At the HSE06 hybrid DFT level, interstitial O in amorphous WO3 (remark: this method missed its lab check; a learned potential made the glass; often inside a band) shows a standard deviation over sites of the vertical level above valence band (charge +1 to 0) of 0.35 eV.

At the LAK level, Ag7Al [Pmmm, no. 47] shows an energy of formation of 0.03 eV per atom.